β-AgVO3 (Cm) by DFT-r2SCAN → powder d 4.32 pm/V, largest d with pump and harmonic polarised alike 7.13 pm/V, Miller ratio 0.032 pm/V
Np₃HgTl₂O₁₂ (C2/m) by DFT-r2SCAN → magnetisation 0.036 T